Computed values

We ran PBEsol on InAcLi2Se3S [Cm, no. 8] and found that its cell volume V (16 atoms) is 377.3 Å³. When AcBO3 [Pnma, no. 62] is calculated with r2SCAN, the unit cell volume is 270.8 Å³ and the number of atoms in the cell is 20. We ran r2SCAN on In3AlAs2P2 [Cmm2] and found that its unit cell volume is 409.3 Å³ and its number of formula units Z is 2. When At2Br [C2, no. 5] is calculated with rVV10, the volume of the conventional unit cell (Z = 4) is 503.2 Å³. When CrFeCa6N6 [P-6, no. 174] is calculated with r2SCAN, the cell volume V is 224.0 Å³ and the number of formula units Z is 1. When dinickel germanide (Ni2Ge) [P21/m, no. 11] is calculated with r2SCAN, the unit cell volume is 71.88 Å³, the number of atoms in the cell is 6 and the volume per atom is 11.98 Å³. We ran r2SCAN+U on NiMnO2 [R-3m] and found that its unit-cell volume (hexagonal axes) is 119.6 Å³, its number of formula units Z is 3 and its volume per atom is 9.970 Å³. When TiFe2Ga [P4/mmm] is calculated with r2SCAN (remark: doubtful: it relaxed to a cell whose proportions differ from the given one's by over 8%), the volume of the unit cell is 52.78 Å³ and the number of atoms in the cell is 4. We ran PBEsol on Y2Mn2O7 [Fd-3m] and found that its cell volume V is 957.0 Å³ and its number of formula units Z is 8. When VTaSi4 [P2, no. 3] is calculated with PET-MAD-S 1.6 (machine-learned potential), the unit cell volume is 240.6 Å³ and the number of atoms in the cell is 18. We ran LAK on TaLaSi [P4/nmm, no. 129] and found that its unit-cell volume (Z = 2) is 144.1 Å³ and its volume per atom is 24.02 Å³. We ran LDA on IrZrSb [F-43m, no. 216] and found that its cell volume V (12 atoms) is 242.5 Å³.